| crystal | symmetry | theory | strongest infrared line [cm-1] | strongest infrared line's intensity [km/mol] | total infrared intensity [km/mol] | highest polar longitudinal frequency [cm-1] |
|---|---|---|---|---|---|---|
| CrO3 (chromium oxide) | Ama2, no. 40 | r2SCAN+rVV10 and r2SCAN | 690 | 2594 | 3729 | 1106 |